DFT-r2SCAN gives monoclinic Y3Pd3Ga8 [No. 12] a reflectivity at 450 nm of 53 %, a reflectivity at 550 nm of 57 %, a reflectivity at 633 nm of 60 % and a reflectivity at 650 nm of 61 %.